DFT results

- LaPdZn (Pnma): DFT-r2SCAN conventional cell volume (12 atoms) 258.2 Å³
- NbMoSi₄C₆ (P3m1): DFT-HSE06 cell volume 135.7 Å³, number of atoms in the cell 12
- Ta₃Pd (Cmmm): PET-OMat-S (machine-learned potential) volume of the unit cell (8 atoms) 139.1 Å³, volume per atom 17.38 Å³
- hcp Hf (P6₃/mmc): DFT-r2SCAN volume of the unit cell 44.46 Å³, number of atoms in the cell 2
- Sc₂RuPd (P4/mmm): DFT-r2SCAN unit-cell volume (Z = 1) 67.91 Å³, volume per atom 16.98 Å³
- TaInSe2 (P-6m2): MACE-MPA-0 (machine-learned potential) unit cell volume (4 atoms) 96.81 Å³
- LaScCu₂O₄ (P3̄m1): SevenNet-l3i5 (machine-learned potential) unit cell volume 126.7 Å³, number of atoms in the cell 8, volume per atom 15.83 Å³
- ordered Ge₀.₅Si₀.₅O₂ (Pc): DFT (LDA) volume of the conventional unit cell 173.6 Å³, number of atoms in the cell 12, volume per atom 14.47 Å³
- Dy2CoGa8 (P4/mmm): DFT-r2SCAN unit cell volume 193.3 Å³, number of formula units Z 1, volume per atom 17.57 Å³
- PtAl₂SnO₆ (R3): DFT-HSE06 volume of the unit cell (hexagonal axes, Z = 3) 310.3 Å³
- Zr₃C₂Bi (P6₃/mmc): DFT-r2SCAN unit cell volume (12 atoms) 202.1 Å³
- NbV₄Pt₅ (P4/mmm): DFT-PBEsol volume of the conventional unit cell (10 atoms) 141.9 Å³
- CaTiAsI (Pmm2): PET-OMat-S (machine-learned potential) (remark: doubtful: it relaxed to a cell whose proportions differ from the given one's by over 8%) unit cell volume 135.2 Å³, number of atoms in the cell 4, volume per atom 33.80 Å³
- ScZn2 (Fd-3m): DFT-PBEsol conventional cell volume 389.0 Å³, number of atoms in the cell 24, volume per atom 16.21 Å³
- BaPbHf2O6 (I4mm): MACE-MPA-0 (machine-learned potential) unit cell volume (Z = 2) 295.3 Å³
- NbTa₇ (P4/mmm): DFT-r2SCAN volume of the conventional unit cell 144.3 Å³, number of formula units Z 1
- Zn₆Mn₂As₂Te₅ (I4̄m2): r2SCAN+rVV10 volume of the conventional unit cell (Z = 2) 758.7 Å³
- ilmenite-type ZnSiO₃: WC unit-cell volume (hexagonal axes) 271.4 Å³, number of atoms in the cell 30
- Li₂PbNAs (P4/mmm): RPBE unit cell volume (5 atoms) 87.55 Å³, volume per atom 17.51 Å³
- BaCaO2 (P4/mmm): DFT (LDA) conventional cell volume 68.31 Å³, number of formula units Z 1
- Ga₃AlP₂Sb₂ (P3m1): DFT-r2SCAN unit cell volume 195.4 Å³, number of formula units Z 1
- Cs₃RbPt₂Cl₁₂ (P4̄m2): DFT-PBE cell volume V (18 atoms) 580.3 Å³, volume per atom 32.24 Å³
- GeTiO₄ (Cc): r2SCAN+D3(BJ) cell volume V 449.2 Å³, number of atoms in the cell 24
- Ag₃POSe₃ (Cm): optB88-vdW cell volume 370.7 Å³, number of atoms in the cell 16
- K₇LiSi₈ (Pa3̄): DFT-r2SCAN volume of the unit cell 1953 Å³, number of formula units Z 4
- CuAu-I GaAlAs₂: PBE+D3(BJ) conventional cell volume 91.41 Å³, number of formula units Z 1
- Hf9Ta7N24 (P2): DFT-r2SCAN unit cell volume (Z = 2) 977.6 Å³
- ZrSSe (P3m1): r2SCAN+rVV10 volume of the unit cell 72.75 Å³, number of formula units Z 1, volume per atom 24.25 Å³
- Rh₈Co (I4/mmm): DFT-PBEsol (remark: doubtful: the run may have ended in a false, metastable or unconverged electronic or spin state) unit cell volume (18 atoms) 237.2 Å³, volume per atom 13.18 Å³
- Na₃Mn₄N₄ (P4/mmm): DFT-r2SCAN unit cell volume (11 atoms) 153.9 Å³
- Sm₂Fe₂MoGe₄ (P2₁/c): DFT-PBE unit cell volume (18 atoms) 320.2 Å³
- Rb₃NpSe₄ (P2/c): r2SCAN+rVV10 unit cell volume (16 atoms) 553.0 Å³, volume per atom 34.56 Å³